Calculated properties

DFT (r2SCAN) predicts that Zr4MnRu3 [P4/mmm] has a unit cell volume of 140.7 Å³, a number of formula units Z of 1 and a volume per atom of 17.59 Å³.
PET-OMat-S (machine-learned potential) predicts that OsSe4 [C2/m] has a unit cell volume of 219.8 Å³ and a number of formula units Z of 2.